Within DFT (PBEsol), Cu2GaInTe4 in I-4 is found to have a volume of the unit cell of 449.7 Å³, a number of formula units Z of 2 and a volume per atom of 28.11 Å³.
Within DFT (PBEsol), ZrGe (zirconium monogermanide) in F-43m is found to have a volume of the unit cell (Z = 4) of 221.8 Å³.
Within r2SCAN meta-GGA, BrCs3O4S in P-43m is found to have a volume of the unit cell of 277.3 Å³, a number of formula units Z of 1 and a volume per atom of 30.82 Å³.
V6MoRh in Cmmm was studied in SevenNet-l3i5 (machine-learned potential), where its volume of the unit cell (Z = 2) equals 222.0 Å³.
Within SevenNet-0 (machine-learned potential), monoclinic cobalt diantimonide is found to have a volume of the unit cell (Z = 4) of 245.4 Å³ and a volume per atom of 20.45 Å³.
Within DFT (PBEsol), O8Sc2TaV in I-4 is found to have a volume of the unit cell of 253.9 Å³ and a number of formula units Z of 2.
Within rev-vdW-DF2, GeO4Zn3 in R3m is found to have a volume of the unit cell (hexagonal axes, 24 atoms) of 301.7 Å³.
Within DFT (PBEsol), Ba2CoO6V in Fm-3m (remark: doubtful: the run may have ended in a false, metastable or unconverged electronic or spin state) is found to have a volume of the unit cell of 477.2 Å³, a number of formula units Z of 4 and a volume per atom of 11.93 Å³.
PtF3 (platinum trifluoride) in R-3c was studied in DFT-LDA, where its volume of the unit cell (hexagonal axes, Z = 6) equals 291.1 Å³ and its volume per atom equals 12.13 Å³.
Within EAM (force field), fluorite-type Al2Cu in Fm-3m is found to have a volume of the unit cell of 182.1 Å³, a number of formula units Z of 4 and a volume per atom of 15.17 Å³.
Within r2SCAN+D3(BJ), tetragonal SiS2 in I-42d is found to have a volume of the unit cell (Z = 4) of 259.3 Å³.
Within optB88-vdW, BiGaSeTe2 in R3m is found to have a volume of the unit cell (hexagonal axes, Z = 3) of 462.1 Å³ and a volume per atom of 30.81 Å³.